DFT results

Calculations on hexagonal RbIn₂TlSe₄ (P6̄m2, hexagonal) ((101̄0) plane strained biaxially by +2%) with HSE06 yield a computed energy band gap of 1.38 eV.
With r2SCAN+rVV10, we obtain for the Y₆WO₁₂ (011̄2)/ScVO₄ (110) interface a W_sep of 1.60 J/m², a shortest distance across the interface of 2.00 Å and a dipole potential step across the interface of -2.07 eV.
With r2SCAN+rVV10, we obtain for monoclinic BiCdSe₂Br (C2/m, monoclinic) a ΔHf of -0.68 eV atom⁻¹.
Calculations on Ta2Nb2P3S (P-6m2) with r²SCAN yield a calculated density of 8.85 g cm⁻³, a decomposition energy ΔEd (compound minus competing phases) of 38 meV/atom, an E_coh of 6.29 eV atom⁻¹ and a DOS(EF) of 0.31 per eV per atom.
Calculations on monoclinic nickel diphosphide with r²SCAN yield an average vibrational frequency of the nickel atoms of 223 cm⁻¹ and an average vibrational frequency of the phosphorus atoms of 343 cm⁻¹.
With r²SCAN, we obtain for tetragonal Ba₂LaPt (P4/nmm, tetragonal) a logarithmic volume derivative of the magnetic moment of 0.00 and a K of 19.3 GPa.
Calculations on Hg(NO3)I (Pnma) with r2SCAN+rVV10 yield a computed min. direct gap (incl. SOC) of 2.73 eV.
Calculations on trigonal SrHfWO₆ (P3̄1c, trigonal) with r²SCAN yield an ab-plane hole mass of 3.8 m_e and a hole effective mass along c of 3.1 m_e.